Computed values

r2SCAN run on CmNi2Pt3 (space group P6/mmm) finished: heat of formation = -0.62 eV per atom
r2SCAN run on Hf5CoRu4 intermetallic (space group No. 123) finished: modulus of the Co atomic spin moment with SO coupling = 1.52 μ_B, net μ_spin (SOC) = 1.20 μB per formula unit